Calculated properties

WMnF$_6$ (R$\bar{3}$) by r2SCAN+SOC => orbital moment of Mn for a-axis magnetisation 0.003 μB, orbital moment of W for a-axis magnetisation -0.409 μB
orthorhombic Cu$_2$SnTe$_3$ (010) on top of tetragonal AlInP$_2$ (001) [zincblende (100)] by r2SCAN+rVV10 (remark: this method failed a lab check: work of separation) => work per unit area to separate the interface into two free surfaces 0.463 J m-2
Ag$_5$LuBa$_2$S$_6$ (C2/m) by DFT (r2SCAN) => electric field gradient V$_{zz}$ at Ba 2.59 ×10²¹ V/m², Ba-site field-gradient asymmetry parameter 0.67, absolute value of eQV_zz/h at the barium nucleus 14.8 MHz, highest ν$_{NQR}$(Ba) 7.93 MHz, electric field gradient V$_{zz}$ at Lu 6.86 ×10²¹ V/m², Lu-site field-gradient asymmetry parameter 0.30
Ge6SnTe8 (R-3), sheet, 2 layers by HSEsol => surface EA 4.97 eV
BeH$_4$P$_2$O$_4$ (P4$_1$2$_1$2), p-type conduction by r2SCAN+SOC => S (600 K, doping 1e+18 cm⁻³) 761 μV/K, S (600 K, doping 1e+19 cm⁻³) 562 μV/K, S (600 K, doping 1e+20 cm⁻³) 364 μV/K, S (600 K, doping 1e+21 cm⁻³) 169 μV/K
NaCa2AtO6 (P21/c) by DFT (r2SCAN) => enthalpy of formation -1.82 eV atom⁻¹
Sn$_4$AgCa$_5$ (P4/mmm) by DFT (r2SCAN) => ⟨V$_{Bader}$⟩(Ca) 15.1 Å³, ⟨V$_{Bader}$⟩(Ag) 33.3 Å³, ⟨V$_{Bader}$⟩(Sn) 40.9 Å³
GaZnCa (P$\bar{6}$m2) by DFT (r2SCAN) => energy width ΔE of the hyperbolic window 0.00 eV, average interband contribution to Im(ε) in the 800–2500 nm range 16
BiAuHfTe4 (Cm) by r2SCAN+rVV10 => total magnetic moment per atom 0.00 Bohr magnetons per atom
BiGaS (C2/m) by r2SCAN+rVV10 (remark: doubtful: it includes the strain energy of another functional's geometry) => enthalpy of formation -0.44 eV atom⁻¹
Zn$_2$Au$_4$Pu$_3$ (C2/m) by DFT (r2SCAN) => density of states at the Fermi energy 0.67 per eV per atom
IrPt$_2$Te$_6$ (P$\bar{3}$1m) by r2SCAN+rVV10 => single-crystal elastic constant C11 170 GPa, single-crystal elastic constant C12 55.7 GPa, single-crystal elastic constant C13 31.1 GPa, single-crystal elastic constant C33 59.4 GPa, single-crystal elastic constant C44 33.1 GPa, single-crystal elastic constant C15 15.8 GPa